Computed values

PBEsol gives LiNbOsSn (F-43m) a directionally averaged hole effective mass (harmonic mean) of 0.492 m₀, an isotropic shear modulus μ (Hill approximation) of 81.11 GPa, an E_VRH of 211.7 GPa, a second-order elastic constant C11 of 253.6 GPa and a second-order elastic constant C12 of 144.7 GPa.

TASK gives Pb3Be3S2Se4 (Cm) (+0.75% uniaxial strain along [010]) a directionally averaged hole effective mass (harmonic mean) of 0.725 m₀.

PBEsol predicts that Na5LiTePo2 (Imm2) (remark: doubtful) has a directionally averaged hole effective mass (harmonic mean) of 0.517 m₀.

r²SCAN gives AlGaPBi (Cc) a directionally averaged hole effective mass (harmonic mean) of 0.138 m₀ and an enthalpy of mixing ΔH_mix from the I-42d end members Al2PBi and Ga2PBi of 3.612 meV per atom.

r²SCAN gives InSc3O6 (Cm) (on the lattice of InGa3O6) a directionally averaged hole effective mass (harmonic mean) of 2.400 m₀.

TASK predicts that CH7Ga3O (P-1) (remark: doubtful) has a directionally averaged hole effective mass (harmonic mean) of 1.188 m₀.

r²SCAN gives Bi2WO6 (bismuth tungstate) (Aea2) (-2% biaxial strain in the (100) plane) a directionally averaged hole effective mass (harmonic mean) of 4.582 m₀, a strain-induced change in total energy of 4.907 meV per atom and a mean in-plane stress (negative in compression) of -2.917 GPa.

WC predicts that Ba3MgCd2O6 (C2) (remark: doubtful) has a directionally averaged hole effective mass (harmonic mean) of 5.150 m₀.